We ran r²SCAN+rVV10 on trigonal Cu3Ca2 [P-3m1] and found that its formation energy from the elements is -0.05 eV per atom.

When Ra2CuPoO6 [I4/mmm] is calculated with r2SCAN, the formation energy from the elements is -1.72 eV per atom.

We ran r²SCAN+rVV10 on C10H15NO3 [P21] and found that its formation energy from the elements is -0.30 eV per atom.

When monoclinic CrSe3 [P21/c] is calculated with r²SCAN+rVV10, the formation energy from the elements is -0.52 eV per atom.